Computed values

[r²SCAN+rVV10] Y6Bi3Sb2Se [C2/m], Sb-121 Mossbauer data: isomer shift at Sb nuclei (InSb standard) = 1.58 mm/s, eQV_zz(Sb) = -0.72 mm/s, antimony electric field gradient (V_zz) = 1.64 ×10²¹ V/m², asymmetry parameter η of the Sb EFG tensor = 0.71
[r²SCAN+rVV10] NaBa3SbS6 [R-3c], Sb-121 Mossbauer data: isomer shift at Sb nuclei (InSb standard) = 3.11 mm/s, eQV_zz(Sb) = 0.15 mm/s, antimony electric field gradient (V_zz) = -0.34 ×10²¹ V/m², asymmetry parameter η of the Sb EFG tensor = 0.00
[DFT-r2SCAN] La10Sn3Sb3 [P-62m], 121Sb Mössbauer spectrum: isomer shift at Sb nuclei (InSb standard) = 1.19 mm/s, eQV_zz(Sb) = -2.93 mm/s, antimony electric field gradient (V_zz) = 6.67 ×10²¹ V/m², asymmetry parameter η of the Sb EFG tensor = 0.37
[r²SCAN+rVV10] RbGeSbS4 [P21/c], 121Sb Mössbauer spectrum: isomer shift at Sb nuclei (InSb standard) = -6.08 mm/s, eQV_zz(Sb) = 7.65 mm/s, antimony electric field gradient (V_zz) = -17.5 ×10²¹ V/m², asymmetry parameter η of the Sb EFG tensor = 0.19
[DFT-r2SCAN] Y2GaSbO7 [Imma], Sb-121 Mossbauer data: isomer shift at Sb nuclei (InSb standard) = 8.02 mm/s, eQV_zz(Sb) = -6.02 mm/s, antimony electric field gradient (V_zz) = 13.7 ×10²¹ V/m², asymmetry parameter η of the Sb EFG tensor = 0.31
[DFT-r2SCAN] Ag6SbAsS6 [R3], 121Sb Mössbauer spectrum: isomer shift at Sb nuclei (InSb standard) = -3.90 mm/s, eQV_zz(Sb) = 10.07 mm/s, antimony electric field gradient (V_zz) = -23.0 ×10²¹ V/m², asymmetry parameter η of the Sb EFG tensor = 0.00
[DFT-r2SCAN] ScPd7Sb2 [I4/mmm], Sb-121 Mossbauer data: isomer shift at Sb nuclei (InSb standard) = 1.28 mm/s, eQV_zz(Sb) = 3.25 mm/s, antimony electric field gradient (V_zz) = -7.41 ×10²¹ V/m², asymmetry parameter η of the Sb EFG tensor = 0.00
[DFT-r2SCAN] La5Ni2Sb [I4/mcm], Sb-121 Mossbauer data: isomer shift at Sb nuclei (InSb standard) = 1.42 mm/s
[DFT-r2SCAN] Ca2SnSbN [P4/mmm], 121Sb Mössbauer spectrum: isomer shift at Sb nuclei (InSb standard) = 0.00 mm/s, eQV_zz(Sb) = 9.44 mm/s, antimony electric field gradient (V_zz) = -21.5 ×10²¹ V/m², asymmetry parameter η of the Sb EFG tensor = 0.00
[DFT-r2SCAN] LaIrSbO [P4/nmm], Sb-121 Mossbauer data: isomer shift at Sb nuclei (InSb standard) = 1.42 mm/s, eQV_zz(Sb) = 4.26 mm/s, antimony electric field gradient (V_zz) = -9.72 ×10²¹ V/m², asymmetry parameter η of the Sb EFG tensor = 0.00
[DFT-r2SCAN] Sc5Sn2Sb2 [Cmce], Sb-121 Mossbauer data: isomer shift at Sb nuclei (InSb standard) = 1.41 mm/s, eQV_zz(Sb) = 1.94 mm/s, antimony electric field gradient (V_zz) = -4.41 ×10²¹ V/m², asymmetry parameter η of the Sb EFG tensor = 0.51
[DFT-r2SCAN] Sc5Ru6Sb [Immm], Sb-121 Mossbauer data: isomer shift at Sb nuclei (InSb standard) = 3.43 mm/s, eQV_zz(Sb) = 0.80 mm/s, antimony electric field gradient (V_zz) = -1.83 ×10²¹ V/m², asymmetry parameter η of the Sb EFG tensor = 0.17
[DFT-r2SCAN] Ni2ZrSb [P63/mmc], Sb-121 Mossbauer data: isomer shift at Sb nuclei (InSb standard) = 3.27 mm/s, eQV_zz(Sb) = -0.82 mm/s, antimony electric field gradient (V_zz) = 1.87 ×10²¹ V/m², asymmetry parameter η of the Sb EFG tensor = 0.00
[r²SCAN+rVV10] Ba6SbTe2I3 [C2/m], Sb-121 Mossbauer data: isomer shift at Sb nuclei (InSb standard) = 1.14 mm/s, eQV_zz(Sb) = -1.36 mm/s, antimony electric field gradient (V_zz) = 3.10 ×10²¹ V/m², asymmetry parameter η of the Sb EFG tensor = 0.07